Calculated properties

Formula & Space group & Method & Remark & Result \\
\hline
BiZr$_{2}$O$_{2}$ & I4/mmm, tetragonal & DFT-r2SCAN & - & magnetic moment per formula unit 0.00 μB \\
BiSb$_{2}$Se$_{5}$ & P6$_{3}$/mmc, hexagonal & r2SCAN+rVV10 & - & net moment per formula unit 0.00 μB \\
NiMnO2(OH)2 & Fdd2 & DFT-r2SCAN & - & total spin moment 0.00 μB per formula unit \\
RbPbLuF$_{6}$ & P$\bar{6}$, hexagonal & DFT-r2SCAN & - & magnetic moment 0.00 μB per formula unit \\
LuGaO$_{3}$ & P6$_{3}$/mmc, hexagonal & DFT-r2SCAN & - & magnetic moment 0.00 μB per formula unit \\
LiBa$_{2}$Fe$_{2}$N$_{3}$ & C2/c, monoclinic & DFT-r2SCAN & - & total magnetic moment per formula unit 0.00 μB \\
thallium tetrafluoroaluminate (TlAlF$_{4}$) & C2/c, monoclinic & DFT-r2SCAN & - & net magnetic moment per formula unit 0.00 μB \\
thallium(I) orthovanadate (Tl$_{3}$VO$_{4}$) & Imm2, orthorhombic & HSEsol & - & magnetic moment 0.00 μB per formula unit \\
Ru4Fe2NiAl7 & C2/m & HISS & another spin order may be lower & net magnetic moment 4.05 μB/formula unit \\
HfTa$_{2}$MoO$_{6}$ & R3, rhombohedral & DFT-r2SCAN & doubtful: two programs disagree under PBEsol; another spin order may be lower & net magnetic moment per formula unit 2.00 μB \\
MgY$_{2}$Fe$_{2}$ & P4/mbm, tetragonal & DFT-PBE & - & net magnetic moment 3.29 μB per formula unit \\
Fe$_{2}$Mo$_{2}$O$_{9}$ & Cmc2$_{1}$, orthorhombic & r2SCAN+U & - & magnetic moment 0.00 μB/formula unit \\
LaEuP$_{2}$O$_{8}$ & I$\bar{4}$m2, tetragonal & DFT-PBEsol & another spin order may be lower & magnetic moment per formula unit 6.0 μB \\
Y2Pb3O2 & I4/mmm & DFT-r2SCAN & - & total spin moment 0.00 μB per formula unit \\
Cs$_{3}$Pb$_{3}$Bi & P$\bar{1}$, triclinic & DFT-r2SCAN & - & magnetic moment 0.00 μB per formula unit \\
NiGe$_{4}$As$_{2}$ & Pnma, orthorhombic & DFT-r2SCAN & - & net moment 0.00 μB per formula unit \\
Pu$_{2}$Au$_{2}$In & P4/mbm, tetragonal & PBEsol+D3(BJ) & not the ground state & magnetic moment 10.99 μB per formula unit \\
β-LiSn & I41/amd & DFT-r2SCAN & - & magnetic moment 0.00 μB/formula unit \\
RuFe$_{2}$Pd & P4/mmm, tetragonal & DFT-PBE & not the ground state & magnetic moment 7.40 μB/formula unit \\
Ag2CdVF7 & Imma & PBE+U & another spin order may be lower & total spin moment 2.00 μB/formula unit \\
MgCd$_{2}$Te$_{2}$S & Imm2, orthorhombic & r2SCAN+rVV10 & - & total spin moment 0.00 μB per formula unit \\
HgZn3Te4 & P-43m & r2SCAN+rVV10 & - & total magnetic moment per formula unit 0.00 μB \\
SmBS3 & Pna21 & DFT-r2SCAN & 4f moments left out & net magnetic moment per formula unit 0.00 μB \\
ZnV$_{7}$O$_{16}$ & P$\bar{4}$, tetragonal & r2SCAN+U & the magnetic order is undecided & net moment 5.00 μB per formula unit \\